monoclinic AgO2Pd in P2/m
functional: DFT-r2SCAN
compression modulus: 135 GPa

CaYAuAg in F-43m
functional: DFT-HSE06
compression modulus: 61 GPa

Li3Sc5S8 in R-3m
functional: DFT-r2SCAN
compression modulus: 75 GPa

orthorhombic ordered Ga0.6Al0.4P0.8Sb0.2 in Imm2
functional: DFT-PBEsol
compression modulus: 77 GPa

cubic AlAuScZn in F-43m
functional: DFT-r2SCAN
compression modulus: 114 GPa

rhombohedral C2Mo2V in R-3m
functional: DFT-r2SCAN
compression modulus: 293 GPa

tetragonal BGeLiS4 in I-4
functional: DFT-r2SCAN
compression modulus: 47 GPa

tetragonal As3Cd2CsMg2 in P4mm
functional: DFT-r2SCAN
compression modulus: 30 GPa

tetragonal AlCuNi2Pt9Zn3 in P4/mmm
functional: DFT-r2SCAN
compression modulus: 215 GPa

cubic FeRu3Sc4 in Im-3m
functional: DFT-HSE06
remark: doubtful
compression modulus: 142 GPa

monoclinic CaO4SiSr in P2_1/m
functional: DFT-r2SCAN
compression modulus: 75 GPa

Ag2CuAl4 in Imm2
functional: EAM (force field)
compression modulus: 110 GPa